triclinic TaSeO5 in P1, #1, electrons as charge carriers; r2SCAN + spin-orbit coupling; Seebeck coefficient at 900 K and a carrier concentration of 1e+18 cm⁻³: -709 μV K⁻¹; Seebeck coefficient at 900 K and a carrier concentration of 1e+19 cm⁻³: -511 μV K⁻¹; Seebeck coefficient at 900 K and a carrier concentration of 1e+20 cm⁻³: -315 μV K⁻¹; Seebeck coefficient at 900 K and a carrier concentration of 1e+21 cm⁻³: -129 μV K⁻¹
tetragonal LiAl4 in I4/m, #87; r2SCAN, from the optical spectrum; ħω_p (Drude): 8.89 eV
orthorhombic Sc3SiS2 in Immm, #71; r2SCAN with the coupling to phonons; linear specific heat coefficient γ_el (r2SCAN, incl. any SOC correction): 4.98 mJ/(mol K²)
palladium, (111) in-plane biaxial strain of +0.75%; GFN1-xTB (tight binding); strain energy E_s: 0.523 meV/atom; ⟨σ_∥⟩ (tension positive): 0.760 GPa
orthorhombic (NO2)IrF6 in Cmmm, #65; HSE06; computed direct band gap: 2.08 eV
amorphous zirconium titanium oxide (Ti/(Zr+Ti) = 0.05); r2SCAN+rVV10 (remark: a learned potential made the glass; this method failed its lab check; its conductivities tend to be low); κ_AF(300 K): 1.10 W/(m·K); thermal diffusivity coefficient at 300 K: 0.421 mm²/s
monoclinic Mg8In2Sb in C2/m, #12; r²SCAN; electron occupation of the 5s subshell per indium atom: 1.6; barycentre of the filled part of the In 5s band referenced to the Fermi energy: -5.55 eV; electron occupation of the 5p subshell per indium atom: 3.3; barycentre of the filled part of the In 5p band referenced to the Fermi energy: -2.76 eV; electron occupation of the 5s subshell per antimony atom: 1.9; barycentre of the filled part of the Sb 5s band referenced to the Fermi energy: -9.82 eV
HfTiSi2O8 in I-4m2; r²SCAN; rms vibrational amplitude of hafnium in the c direction at 298 K: 0.050 Å; root-mean-square displacement of hafnium perpendicular to the c axis at 298 K: 0.050 Å; rms vibrational amplitude of titanium in the c direction at 298 K: 0.059 Å; root-mean-square displacement of titanium perpendicular to the c axis at 298 K: 0.058 Å; rms vibrational amplitude of silicon in the c direction at 298 K: 0.047 Å; root-mean-square displacement of silicon perpendicular to the c axis at 298 K: 0.056 Å
monoclinic Hf8C3N2 in C2/m, #12, (111) surface; r²SCAN; workfunction: 3.43 eV
SrMgCu2 in R-3m; r²SCAN; ΔE_f: -0.05 eV per atom
triclinic Hf3ZrO8 in P1, #1, Hf_i; r2SCAN with HSE06 band edges (remark: further charges may be stable); no. of unpaired electrons for defect charge +4: 0.00; no. of unpaired electrons for defect charge +3: 1; no. of unpaired electrons for defect charge 0: 0.00
monoclinic AlInSi2O7 in C2, #5; r²SCAN; G_VRH: 70.85 GPa; Young's modulus (Voigt–Reuss–Hill average): 188.4 GPa; highest Gamma-point phonon wavenumber of the calculated cell: 1096 cm-1; mixing enthalpy with respect to C2/m In2Si2O7 and C2/m Al2Si2O7: -7.256 meV/atom; Poisson's ratio (Voigt–Reuss–Hill average): 0.329; longitudinal wave velocity of the polycrystalline aggregate: 7.969 km/s
cubic MgPd2Sn in Fm-3m, #225; r²SCAN; dω/dP of the highest-frequency phonon: 3.8 cm-1/GPa; mode Grüneisen parameter γ of the highest optical phonon: 1.98; lowest mode Grüneisen parameter γ_i, excluding modes below 50 cm-1: 1.98; K_0: 126 GPa
GeAsTe2 in Pmmm, (111) surface, ending in half a plane of GeTe over AsTe; r2SCAN+rVV10; vertical relaxation of surface germanium (negative towards the centre of the slab): 0.15 Å; vertical relaxation of surface tellurium (negative towards the centre of the slab): 0.09 Å
tetragonal Mg3Pd2In in P4/mmm, #123; r²SCAN; phonon-limited basal-plane resistivity at 300 K: 6.826 uOhm cm; phonon contribution to the c-axis resistivity at 300 K: 6.829 uOhm cm; electron-phonon coupling constant λ: 0.278; electronic mean free path at T = 300 K: 17.76 nm
rhombohedral Ga7Te10 (01-12) covered by cubic zinc selenide (110); r2SCAN+rVV10 with HSE06 band edges; VBO (film − the substrate): -1.06 eV; CBO (film − the substrate): -0.21 eV
tetragonal LaNi2Ga2 in I4/mmm, #139, at the lattice parameters of LaAg2Ga2; r²SCAN; average DOS within approximately ±0.2 eV of the Fermi level: 0.759 states/eV per atom
Y4Bi2SbSe in P2/m; r2SCAN+rVV10; Y 4d projected DOS at the Fermi level (states/eV per Y atom): 0.42; Bi 6s projected DOS at the Fermi level (states/eV per Bi atom): 0.002; Bi 6p projected DOS at the Fermi level (states/eV per Bi atom): 0.083; Sb 5s projected DOS at the Fermi level (states/eV per Sb atom): 0.003; Sb 5p projected DOS at the Fermi level (states/eV per Sb atom): 0.068; Se 4p projected DOS at the Fermi level (states/eV per Se atom): 0.045
Ca2MgNi16 in R3m; r²SCAN; saturation magnetization: 0.42 T; spin polarization at the Fermi level: -70 %
monoclinic MgMnGa4Se8 in C2, #5; r2SCAN+rVV10 shifted to the HSE06 gap; threshold energy for direct absorption of 1 per micrometer: 2.93 eV; computed absorption onset relative to the band gap: 0.10 eV; threshold energy for direct absorption of 10 per micrometer: 3.32 eV; absorption coefficient at 589 nm from direct transitions: 0.00 per μm; limiting efficiency of a 0.5-micrometre-thick solar cell based on the direct absorption spectrum: 5.6 %
MgGa2HfO6 in R3; r²SCAN; m* of holes parallel to the (001) plane: 4.9 m0; hole effective mass along the c axis: 5.7 m0
Ta2WC2Si in I4mm; MACE-MPA-0 (machine-learned potential); lowest Γ-point phonon frequency excluding acoustic modes (imaginary reported as negative): 66.00 cm-1
monoclinic Cu2ZnSiTe2S2 in C2, #5; r²SCAN (remark: signs depend on the cell's orientation); piezoelectric tensor component e34: 0.00 C/m2; piezoelectric tensor component e36: 0.00 C/m2
hexagonal CoAl2 in P-62m, #189; r²SCAN; computed energy gap: 0.00 eV